First-principles data

According to r2SCAN+U+rVV10, the thallium lead manganese bromide Tl2PbMnBr6 (R-3) has a me* (DOS) of 0.69 m_0, an effective density of states at the conduction band edge at 300 K of 1.4e+19 per cm³, a ΔE to next CB (same spin) of 0.41 eV, an effective mass of a hole (m*h) of 1.7 m_0, a m*_DOS,h of 1.9 m_0 and a valence band effective density of states Nv at 300 K of 6.5e+19 per cm³.
At the r2SCAN level, the lanthanum zinc tin sulfide La2ZnSnS5 (Cmc21) shows a me* (DOS) of 1.3 m_0, an effective density of states at the conduction band edge at 300 K of 3.6e+19 per cm³, an energy of the next conduction band above the lowest one of 0.26 eV, an effective mass of a hole (m*h) of 1.0 m_0, a m*_DOS,h of 1.5 m_0 and a valence band effective density of states Nv at 300 K of 4.8e+19 per cm³.
At the r2SCAN+rVV10 level, the barium tin telluride Ba3SnTe4 (P4/mmm) shows a me* (DOS) of 0.74 m_0, an effective density of states at the conduction band edge at 300 K of 1.6e+19 per cm³, an energy of the next conduction band above the lowest one of 0.26 eV, an effective mass of a hole (m*h) of 0.24 m_0, a m*_DOS,h of 0.85 m_0 and a valence band effective density of states Nv at 300 K of 2e+19 per cm³.
At the r2SCAN+rVV10 level, BaCeCuTeS2 (Cmcm) shows a me* (DOS) of 1.0 m_0, an effective density of states at the conduction band edge at 300 K of 2.5e+19 per cm³, a ΔE to next CB (same spin) of 0.25 eV, a m*_DOS,h of 32 m_0, a valence band effective density of states Nv at 300 K of 4.6e+21 per cm³ and a ΔE to next VB (same spin) of 0.00 eV.
At the r2SCAN+U+rVV10 level, AgMn2Cl8 (P-1) shows a me* (DOS) of 17 m_0, an effective density of states at the conduction band edge at 300 K of 1.8e+21 per cm³, a ΔE to next CB (same spin) of 0.39 eV, an effective mass of a hole (m*h) of 8.7 m_0, a m*_DOS,h of 11 m_0 and a valence band effective density of states Nv at 300 K of 9e+20 per cm³.
According to r2SCAN+U, O5PW (C2/c) has a me* (DOS) of 1.7 m_0, an effective density of states at the conduction band edge at 300 K of 5.4e+19 per cm³, a ΔE to next CB (same spin) of 0.09 eV, an effective mass of a hole (m*h) of 5.1 m_0, a m*_DOS,h of 8.4 m_0 and a valence band effective density of states Nv at 300 K of 6.1e+20 per cm³.
According to r2SCAN, BaMoN2O (C2221) has a me* (DOS) of 1.4 m_0, an effective density of states at the conduction band edge at 300 K of 4.2e+19 per cm³, an energy of the next conduction band above the lowest one of 0.00 eV, an effective mass of a hole (m*h) of 2.0 m_0, a m*_DOS,h of 1.7 m_0 and a valence band effective density of states Nv at 300 K of 5.4e+19 per cm³.
At the r2SCAN level, AsCdGeP (Cc) shows a me* (DOS) of 0.062 m_0, an effective density of states at the conduction band edge at 300 K of 3.9e+17 per cm³, an energy of the next conduction band above the lowest one of 0.79 eV, an effective mass of a hole (m*h) of 0.25 m_0, a m*_DOS,h of 0.29 m_0 and a valence band effective density of states Nv at 300 K of 4e+18 per cm³.
According to r2SCAN+rVV10, BrClOSr2 (C2/m) has a me* (DOS) of 1.0 m_0, an effective density of states at the conduction band edge at 300 K of 2.6e+19 per cm³, an energy of the next conduction band above the lowest one of 0.22 eV, an effective mass of a hole (m*h) of 9.8 m_0, a m*_DOS,h of 14 m_0 and a valence band effective density of states Nv at 300 K of 1.3e+21 per cm³.
At the r2SCAN+rVV10 level, BrPo (C2/m) shows a me* (DOS) of 0.61 m_0, an effective density of states at the conduction band edge at 300 K of 1.2e+19 per cm³, an energy of the next conduction band above the lowest one of 0.51 eV, an effective mass of a hole (m*h) of 1.1 m_0, a m*_DOS,h of 1.8 m_0 and a valence band effective density of states Nv at 300 K of 5.8e+19 per cm³.
At the r2SCAN+U level, the beryllium cobalt fluoride Be2CoF6 (C2/c) shows a me* (DOS) of 49 m_0, an effective density of states at the conduction band edge at 300 K of 8.5e+21 per cm³, a ΔE to next CB (same spin) of 0.84 eV, a m*_DOS,h of 41 m_0, a valence band effective density of states Nv at 300 K of 6.5e+21 per cm³ and a ΔE to next VB (same spin) of 0.10 eV.
At the r2SCAN+rVV10 level, the mercury zinc selenide HgZn2Se3 (Cc) shows a me* (DOS) of 0.082 m_0, an effective density of states at the conduction band edge at 300 K of 5.9e+17 per cm³, an energy of the next conduction band above the lowest one of 1.19 eV, an effective mass of a hole (m*h) of 0.68 m_0, a m*_DOS,h of 1.4 m_0 and a valence band effective density of states Nv at 300 K of 4.3e+19 per cm³.
At the r2SCAN level, the cadmium beryllium sulfide Cd4BeS5 (I-4) shows a me* (DOS) of 0.20 m_0, an effective density of states at the conduction band edge at 300 K of 2.2e+18 per cm³, an energy of the next conduction band above the lowest one of 2.79 eV, an effective mass of a hole (m*h) of 1.0 m_0, a m*_DOS,h of 2.4 m_0 and a valence band effective density of states Nv at 300 K of 9.6e+19 per cm³.
According to r2SCAN+U, the yttrium vanadium fluoride YVF6 (Fm-3m) has a me* (DOS) of 2.9 m_0, an effective density of states at the conduction band edge at 300 K of 1.3e+20 per cm³, a ΔE to next CB (same spin) of 2.07 eV, an absolute energy difference between the majority- and minority-spin conduction band edges of 1.21 eV, an effective mass of a hole (m*h) of 16 m_0 and a m*_DOS,h of 15 m_0.
According to r2SCAN+rVV10, AsCdPSr2 (Cmc21) has a me* (DOS) of 0.17 m_0, an effective density of states at the conduction band edge at 300 K of 1.8e+18 per cm³, an energy of the next conduction band above the lowest one of 0.71 eV, an effective mass of a hole (m*h) of 0.49 m_0, a m*_DOS,h of 0.63 m_0 and a valence band effective density of states Nv at 300 K of 1.2e+19 per cm³.
According to r2SCAN, the bismuth ruthenium oxide Bi12RuO20 (I23) has a me* (DOS) of 2.7 m_0, an effective density of states at the conduction band edge at 300 K of 1.1e+20 per cm³, an energy of the next conduction band above the lowest one of 0.00 eV, an effective mass of a hole (m*h) of 7.7 m_0, a m*_DOS,h of 11 m_0 and a valence band effective density of states Nv at 300 K of 9.5e+20 per cm³.
At the r2SCAN+U level, the strontium calcium vanadium oxide Sr3CaV4O12 (Cm) shows a me* (DOS) of 5.3 m_0, an effective density of states at the conduction band edge at 300 K of 3.1e+20 per cm³, a ΔE to next CB (same spin) of 0.13 eV, an effective mass of a hole (m*h) of 4.7 m_0, a m*_DOS,h of 8.9 m_0 and a valence band effective density of states Nv at 300 K of 6.7e+20 per cm³.
At the r2SCAN+U+rVV10 level, the sodium chromium chloride Na5CrCl8 (Cmmm) shows a me* (DOS) of 6.4 m_0, an effective density of states at the conduction band edge at 300 K of 4e+20 per cm³, a ΔE to next CB (same spin) of 0.00 eV, an absolute energy difference between the majority- and minority-spin conduction band edges of 1.35 eV, an effective mass of a hole (m*h) of 15 m_0 and a m*_DOS,h of 7.7 m_0.
According to r2SCAN+U, Sr2NiUO6 (P21/c) has a me* (DOS) of 40 m_0, an effective density of states at the conduction band edge at 300 K of 6.3e+21 per cm³, a ΔE to next CB (same spin) of 0.04 eV, an effective mass of a hole (m*h) of 1.6 m_0, a m*_DOS,h of 2.3 m_0 and a valence band effective density of states Nv at 300 K of 9e+19 per cm³.
At the r2SCAN level, Lu3AuO6 (P-1) shows a me* (DOS) of 2.3 m_0, an effective density of states at the conduction band edge at 300 K of 9e+19 per cm³, an energy of the next conduction band above the lowest one of 3.24 eV, an effective mass of a hole (m*h) of 2.0 m_0, a m*_DOS,h of 5.9 m_0 and a valence band effective density of states Nv at 300 K of 3.6e+20 per cm³.
At the r2SCAN+rVV10 level, Br2Cs3I (P-3m1) shows a me* (DOS) of 0.37 m_0, an effective density of states at the conduction band edge at 300 K of 5.7e+18 per cm³, an energy of the next conduction band above the lowest one of 1.24 eV, an effective mass of a hole (m*h) of 6.9 m_0, a m*_DOS,h of 9.0 m_0 and a valence band effective density of states Nv at 300 K of 6.7e+20 per cm³.
At the r2SCAN+U+rVV10 level, the manganese gallium bromide MnGa2Br8 (C2/m) shows a me* (DOS) of 0.52 m_0, an effective density of states at the conduction band edge at 300 K of 9.5e+18 per cm³, a ΔE to next CB (same spin) of 0.54 eV, an effective mass of a hole (m*h) of 11 m_0, a m*_DOS,h of 8.9 m_0 and a valence band effective density of states Nv at 300 K of 6.6e+20 per cm³.
According to r2SCAN+rVV10, As2KSe4 (P-1) has a me* (DOS) of 1.1 m_0, an effective density of states at the conduction band edge at 300 K of 2.9e+19 per cm³, an energy of the next conduction band above the lowest one of 0.28 eV, an effective mass of a hole (m*h) of 0.97 m_0, a m*_DOS,h of 1.7 m_0 and a valence band effective density of states Nv at 300 K of 5.4e+19 per cm³.
At the r2SCAN+U+rVV10 level, the rubidium potassium vanadium chloride Rb2KVCl6 (C2/m) shows a me* (DOS) of 5.5 m_0, an effective density of states at the conduction band edge at 300 K of 3.3e+20 per cm³, a ΔE to next CB (same spin) of 1.43 eV, an absolute energy difference between the majority- and minority-spin conduction band edges of 1.18 eV, an effective mass of a hole (m*h) of 9.6 m_0 and a m*_DOS,h of 8.0 m_0.
According to r2SCAN+U+rVV10, KCeVCl6 (P-31c) has a me* (DOS) of 38 m_0, an effective density of states at the conduction band edge at 300 K of 5.9e+21 per cm³, a ΔE to next CB (same spin) of 0.00 eV, a m*_DOS,h of 26 m_0, a valence band effective density of states Nv at 300 K of 3.4e+21 per cm³ and a ΔE to next VB (same spin) of 0.00 eV.
According to r2SCAN, strontium metaborate (SrB2O4) (Cc) has a me* (DOS) of 0.56 m_0, an effective density of states at the conduction band edge at 300 K of 1e+19 per cm³, an energy of the next conduction band above the lowest one of 0.59 eV, an effective mass of a hole (m*h) of 8.0 m_0, a m*_DOS,h of 12 m_0 and a valence band effective density of states Nv at 300 K of 1.1e+21 per cm³.
At the r2SCAN level, the silver mercury gallium fluoride AgHg2GaF8 (C2/m) shows a me* (DOS) of 0.53 m_0, an effective density of states at the conduction band edge at 300 K of 9.6e+18 per cm³, an energy of the next conduction band above the lowest one of 2.54 eV, an effective mass of a hole (m*h) of 3.7 m_0, a m*_DOS,h of 11 m_0 and a valence band effective density of states Nv at 300 K of 9.4e+20 per cm³.
At the r2SCAN+rVV10 level, CsOPaSe2 (P21/m) shows a me* (DOS) of 23 m_0, an effective density of states at the conduction band edge at 300 K of 2.7e+21 per cm³, an energy of the next conduction band above the lowest one of 0.00 eV, an effective mass of a hole (m*h) of 3.5 m_0, a m*_DOS,h of 5.0 m_0 and a valence band effective density of states Nv at 300 K of 2.8e+20 per cm³.
According to r2SCAN, cobalt thiogallate (CoGa2S4) (I-4) has a me* (DOS) of 3.8 m_0, an effective density of states at the conduction band edge at 300 K of 1.9e+20 per cm³, a ΔE to next CB (same spin) of 0.05 eV, an effective mass of a hole (m*h) of 3.4 m_0, a m*_DOS,h of 6.3 m_0 and a valence band effective density of states Nv at 300 K of 4e+20 per cm³.
At the r2SCAN+rVV10 level, C7H7IO (Pca21) shows a me* (DOS) of 4.8 m_0, an effective density of states at the conduction band edge at 300 K of 2.6e+20 per cm³, an energy of the next conduction band above the lowest one of 0.00 eV, an effective mass of a hole (m*h) of 4.2 m_0, a m*_DOS,h of 6.5 m_0 and a valence band effective density of states Nv at 300 K of 4.2e+20 per cm³.
At the r2SCAN+rVV10 level, K2PaU2S6 (C2/m) shows a me* (DOS) of 0.87 m_0, an effective density of states at the conduction band edge at 300 K of 2e+19 per cm³, a ΔE to next CB (same spin) of 0.18 eV, an absolute energy difference between the majority- and minority-spin conduction band edges of 0.49 eV, an effective mass of a hole (m*h) of 12 m_0 and a m*_DOS,h of 9.7 m_0.
At the r2SCAN+rVV10 level, the rubidium terbium erbium selenide Rb2TbErSe4 (P2/m) shows a me* (DOS) of 1.2 m_0, an effective density of states at the conduction band edge at 300 K of 3.2e+19 per cm³, an energy of the next conduction band above the lowest one of 0.00 eV, an effective mass of a hole (m*h) of 0.70 m_0, a m*_DOS,h of 1.4 m_0 and a valence band effective density of states Nv at 300 K of 4.2e+19 per cm³.